r2SCAN meta-GGA gives the Zr8C5N3 (0001) surface (R-3m) (outermost layer CN (out of CN3), subsurface 4 Zr and, on the other side, outermost layer 2 N (out of CN3), subsurface 4 Zr) a mean surface excess energy per unit area of 3.18 J/m² and a mean surface stress (fxx + fyy)/2 (tension positive) of -1.8 N/m.

r²SCAN+rVV10 predicts that the Ge3TeSe2 (10-10) surface (P3m1) (outermost layer half a plane of GeTe, subsurface GeSe) has a mean surface excess energy per unit area of 0.51 J/m² and a mean surface stress (fxx + fyy)/2 (tension positive) of 0.4 N/m.

r2SCAN meta-GGA predicts that the (101) surface of LaScGe (I4/mmm) (ending in La over Sc and, on the other side, ending in Ge over Sc) has a mean surface excess energy per unit area of 1.29 J/m² and a mean surface stress (fxx + fyy)/2 (tension positive) of 1.2 N/m.

r2SCAN meta-GGA predicts that the La2Co3NiP4 (101) surface (P-4m2) (outermost layer half a plane of La, subsurface NiP and, on the other side, outermost layer half a plane of La, subsurface CoP) has a mean surface excess energy per unit area of 1.37 J/m² and a mean surface stress (fxx + fyy)/2 (tension positive) of 1.7 N/m.

r2SCAN meta-GGA predicts that the Gd5In3O (101) surface (I4/mcm) (outermost layer Gd, subsurface InO and, on the other side, outermost layer In, subsurface 3 Gd) has a mean surface excess energy per unit area of 1.10 J/m² and a mean surface stress (fxx + fyy)/2 (tension positive) of 0.4 N/m.

r2SCAN meta-GGA predicts that the (110) surface of TbNi4Au (F-43m) (ending in 2 Ni over TbNi2Au and, on the other side, ending in TbNi2Au over 2 Ni) has a mean surface excess energy per unit area of 1.87 J/m² and a mean surface stress (fxx + fyy)/2 (tension positive) of 1.8 N/m.

r2SCAN meta-GGA gives the Mg5Ta3N8 (0001) surface (R-3m) (outermost layer half a plane of Mg, subsurface 4 N) a mean surface excess energy per unit area of 2.18 J/m² and a mean surface stress (fxx + fyy)/2 (tension positive) of -1.8 N/m.

r2SCAN meta-GGA predicts that the TaMnFeAl (111) surface (F-43m) (outermost layer Ta, subsurface Fe and, on the other side, outermost layer Mn, subsurface Al) has a mean surface excess energy per unit area of 2.37 J/m² and a mean surface stress (fxx + fyy)/2 (tension positive) of 3.6 N/m.

r2SCAN meta-GGA gives the Y3NiPt2Zn3 (0001) surface (P-62m) (outermost layer Pt2Zn3, subsurface Y3Ni and, on the other side, outermost layer Y3Ni, subsurface Pt2Zn3) a mean surface excess energy per unit area of 1.43 J/m² and a mean surface stress (fxx + fyy)/2 (tension positive) of 0.6 N/m.

r2SCAN meta-GGA predicts that the Sc2CuAl (001) surface (P4/mmm) (outermost layer Cu, subsurface Sc and, on the other side, outermost layer Sc, subsurface Al) has a mean surface excess energy per unit area of 1.81 J/m² and a mean surface stress (fxx + fyy)/2 (tension positive) of 1.9 N/m.

r2SCAN meta-GGA gives the (110) surface of Cu2InGaS4 (I-4) (ending in S over CuGa and, on the other side, ending in CuInS2 over S) a mean surface excess energy per unit area of 0.53 J/m² and a mean surface stress (fxx + fyy)/2 (tension positive) of 0.2 N/m.

r2SCAN meta-GGA gives the (11-21) surface of YbPdSn (P-62m) (ending in 2 Pd over 2 Yb and, on the other side, ending in PdSn over Yb) a mean surface excess energy per unit area of 0.94 J/m² and a mean surface stress (fxx + fyy)/2 (tension positive) of 1.1 N/m.

r2SCAN meta-GGA gives the (110) surface of Bi2Ir2O7 (Fd-3m) (ending in 2 O over BiIr and, on the other side, ending in BiIrO3 over 2 O) a mean surface excess energy per unit area of 1.30 J/m² and a mean surface stress (fxx + fyy)/2 (tension positive) of 1.3 N/m.

r2SCAN meta-GGA gives the Rb4Mg3H10 (110) surface (Cmce) (outermost layer H, subsurface Mg and, on the other side, outermost layer Rb, subsurface MgH2) a mean surface excess energy per unit area of 0.35 J/m², an empty surface state depth below EC of 0.26 eV and a mean surface stress (fxx + fyy)/2 (tension positive) of 0.2 N/m.

r2SCAN meta-GGA predicts that the (31-3) surface of YAl3N4 (Cm) (ending in N over YAl3N2) has a mean surface excess energy per unit area of 1.22 J/m², an empty surface state depth below EC of 0.43 eV and a mean surface stress (fxx + fyy)/2 (tension positive) of 1.1 N/m.

r²SCAN+rVV10 gives the MgGa2SnAs4 (101) surface (I-42m) (outermost layer half a plane of As, subsurface Mg and, on the other side, outermost layer half a plane of As, subsurface Ga, As and Sn) a mean surface excess energy per unit area of 1.01 J/m² and a mean surface stress (fxx + fyy)/2 (tension positive) of 1.2 N/m.

r2SCAN meta-GGA gives the (100) surface of Ca3Ni4Ga4 (I-43m) (ending in 3 Ca over 2 Ni and, on the other side, ending in 2 Ni over 2 Ga) a mean surface excess energy per unit area of 1.42 J/m² and a mean surface stress (fxx + fyy)/2 (tension positive) of 0.3 N/m.

r2SCAN meta-GGA gives the Zr3Cu4Ge2 (0001) surface (P-62m) (outermost layer Zr3Cu, subsurface Cu3Ge2 and, on the other side, outermost layer Cu3Ge2, subsurface Zr3Cu) a mean surface excess energy per unit area of 2.24 J/m² and a mean surface stress (fxx + fyy)/2 (tension positive) of 1.5 N/m.

r²SCAN+U predicts that the (110) surface of monoclinic lithium hexafluorotitanate(III) (outermost layer F (out of 4 F), subsurface Li and, on the other side, outermost layer 3 F (out of 4 F), subsurface 2 F) has a mean surface excess energy per unit area of 0.67 J/m², an occupied surface-state energy relative to the VBM of 0.44 eV, an empty surface state depth below EC of 0.33 eV and a mean surface stress (fxx + fyy)/2 (tension positive) of 0.2 N/m.

r2SCAN meta-GGA predicts that the Heusler Ru2TiSn (111) surface (Fm-3m) (outermost layer half a plane of Ru, subsurface Ti and, on the other side, outermost layer half a plane of Ru, subsurface Sn) has a mean surface excess energy per unit area of 2.74 J/m² and a mean surface stress (fxx + fyy)/2 (tension positive) of 1.8 N/m.

r2SCAN meta-GGA gives the Y4Pd3Si (010) surface (Pmm2) (outermost layer Y2Pd2, subsurface Y2PdSi and, on the other side, outermost layer Y2PdSi, subsurface Y2Pd2) a mean surface excess energy per unit area of 1.30 J/m² and a mean surface stress (fxx + fyy)/2 (tension positive) of 1.2 N/m.

r2SCAN meta-GGA gives the hexagonal Laves phase TiFe2 (0001) surface (outermost layer Fe, subsurface Ti and, on the other side, outermost layer Ti, subsurface 3 Fe) a mean surface excess energy per unit area of 2.80 J/m² and a mean surface stress (fxx + fyy)/2 (tension positive) of 1.6 N/m.